Simulation summary

Task: estimate the DFT (PBEsol) result for AlB2-type titanium diboride.
Answer: unit cell volume (3 atoms) 25.11 Å³

Q: What does PBE+D3(BJ) give for NbPtS4 in P2/m?
A: The volume of the conventional unit cell is 112.8 Å³, the number of formula units Z is 1 and the volume per atom is 18.80 Å³.

Task: estimate the r²SCAN+rVV10 result for MgGaAlSe4 in I-4.
Answer: unit cell volume (14 atoms) 351.3 Å³

Task: estimate the r²SCAN+rVV10 result for BaSn2Cl6 in C2/m.
Answer: conventional cell volume 536.9 Å³ and number of atoms in the cell 18